First-principles data

K2LiTa6O12(PO4)3 [P1, #1] was studied in r2SCAN meta-GGA, where its electron polaron level depth (E_CBM − ε_pol) equals 1.09 eV and its self-trapping energy E_ST for electrons equals 0.18 eV. BGO (bismuth germanate) was studied in r2SCAN meta-GGA, where its electron polaron level depth (E_CBM − ε_pol) equals 2.32 eV, its self-trapping energy E_ST for electrons equals 0.44 eV and its depth of the self-trapped electron level on Bi equals 0.00 eV.